First-principles data

AgPdTlZn (space group F-43m, cubic) | DFT (r2SCAN) | cell volume V (Z = 4): 279.1 Å³
As4CdSi2Zn (space group I-4, tetragonal) | hybrid DFT (HSE06) | cell volume V: 364.5 Å³ | number of atoms in the cell: 16
GdPt3 (space group Pm-3m, cubic) | DFT (r2SCAN) | cell volume V: 69.95 Å³ | number of formula units Z: 1
Au3NaSe4Zr (space group P-43m, cubic) | PET-OMat-S+D3(BJ) (machine-learned potential) | cell volume V (9 atoms): 235.9 Å³
In2Pd6SbSn (space group P-6m2, hexagonal) | PET-OMat-S (machine-learned potential) | cell volume V (10 atoms): 194.2 Å³
PPt3Y (space group P4mm, tetragonal) | DFT (r2SCAN) | cell volume V (Z = 1): 86.74 Å³
Ru2V5 (space group C2/m, monoclinic) | DFT (r2SCAN) | cell volume V (Z = 2): 184.4 Å³ | volume per atom: 13.17 Å³
Ba2O5Se (space group I4mm, tetragonal) | HSE06+D3 | cell volume V (Z = 2): 263.8 Å³
BW2 (space group I4/mcm, tetragonal) | DFT (PBEsol) | cell volume V: 145.6 Å³ | number of formula units Z: 4 | volume per atom: 12.13 Å³
CaCu2Pb2Sc (space group P-3m1, trigonal) | DFT (PBEsol) | cell volume V (6 atoms): 129.0 Å³
AgAl2LaZn (space group I-4m2, tetragonal) | hybrid DFT (HSE06) | cell volume V: 210.4 Å³ | number of formula units Z: 2 | volume per atom: 21.04 Å³
Ge5Si2Sn (space group P3m1, trigonal) | r2SCAN+D3(BJ) | cell volume V: 186.0 Å³ | number of formula units Z: 1
CeSn3 (space group Pm-3m, cubic) | vdW-DF3-opt2 | cell volume V (Z = 1): 103.3 Å³
CuS6Y3 (space group P-1, triclinic) | DFT (PBEsol) | cell volume V: 212.5 Å³ | number of atoms in the cell: 10
Hf6NiPt (space group Pm-3, cubic) | DFT (PBEsol) | cell volume V (Z = 1): 149.5 Å³
GeP4SnSr2 (space group I-4, tetragonal) | DFT (r2SCAN) | cell volume V (16 atoms): 416.5 Å³